When trigonal Sr2Hf3Zn7 (P3m1, trigonal) is calculated with r²SCAN+rVV10, the unit cell volume (12 atoms) is 265.7 Å³.
We ran r²SCAN on tetragonal CaTh3C2 (I4/mmm, tetragonal) and found that its unit cell volume (Z = 2) is 294.7 Å³ and its volume per atom is 24.56 Å³.
When monoclinic Ti3MoS4Se2Te2 (Cm, monoclinic) is calculated with rVV10, the volume of the unit cell (Z = 2) is 536.9 Å³.
We ran GGA-PBEsol on C14 ZrCr2 (P63/mmc) and found that its conventional cell volume (12 atoms) is 175.3 Å³.
When monoclinic CoRh2Pd12 (C2/m, monoclinic) is calculated with r²SCAN, the unit cell volume is 439.1 Å³ and the number of formula units Z is 2.
We ran vdW-DF3-opt2 on monoclinic Pb4SeS2Te (C2/m, monoclinic) and found that its volume of the unit cell (16 atoms) is 464.2 Å³.
We ran HSE on monoclinic Sr2Al2O5 (C2/m, monoclinic) and found that its unit cell volume is 229.2 Å³, its number of atoms in the cell is 18 and its volume per atom is 12.74 Å³.
We ran r²SCAN on Ti2CoNiGe2 (Pmc21) and found that its unit cell volume is 163.6 Å³ and its number of formula units Z is 2.
When hexagonal Fe3Pb (P63/mmc, hexagonal) is calculated with GGA-PBEsol, the cell volume V (Z = 2) is 114.2 Å³.
When trigonal Co2PdNi3 (P3m1, trigonal) is calculated with EAM (force field), the unit cell volume is 70.78 Å³ and the number of formula units Z is 1.
We ran rev-vdW-DF2 on orthorhombic La2Zn2Al4SiGe (Amm2, orthorhombic) and found that its unit-cell volume is 399.9 Å³ and its number of formula units Z is 2.
When CaMnB4 (Cmmm) is calculated with r²SCAN, the unit-cell volume (Z = 4) is 231.8 Å³.
When orthorhombic WNbO4 (Cmmm, orthorhombic) is calculated with GGA-PBEsol, the conventional cell volume (Z = 2) is 135.7 Å³.
We ran r²SCAN on rhombohedral NaBiTe2 (R-3m, rhombohedral) and found that its volume of the conventional unit cell (hexagonal axes) is 395.5 Å³ and its number of atoms in the cell is 12.
We ran r²SCANh on V2O3 (C2/c) and found that its volume of the conventional unit cell is 200.4 Å³ and its number of formula units Z is 4.
We ran r²SCAN on tetragonal La2RhZn3Ge4 (P-4m2, tetragonal) and found that its unit cell volume (10 atoms) is 193.9 Å³.
When L12 TaRh3 is calculated with BLYP, the unit cell volume is 61.64 Å³ and the number of atoms in the cell is 4.
When cubic Ag2Se (Fm-3m, cubic) is calculated with PBE+D3(BJ), the conventional cell volume (Z = 4) is 253.2 Å³.
When rhombohedral CuGaHfTiO6 (R3, rhombohedral) is calculated with r²SCAN, the conventional cell volume (hexagonal axes, 30 atoms) is 320.1 Å³.
We ran r²SCAN on Na2Mg2AsSb (P4mm) and found that its volume of the unit cell is 150.5 Å³ and its number of atoms in the cell is 6.
When ScHCl2 (P63/mmc) is calculated with r²SCAN+rVV10, the unit cell volume is 133.9 Å³, the number of atoms in the cell is 8 and the volume per atom is 16.74 Å³.
We ran PBE+D4 on tetragonal SrO (P4/nmm, tetragonal) and found that its conventional cell volume (Z = 2) is 69.98 Å³ and its volume per atom is 17.49 Å³.
We ran r²SCAN+U on trigonal AgVF6 (P312, trigonal) and found that its unit-cell volume is 113.8 Å³ and its number of formula units Z is 1.
We ran HSE on orthorhombic CuSnO3 (Pnma, orthorhombic) and found that its unit cell volume is 219.2 Å³ and its number of formula units Z is 4.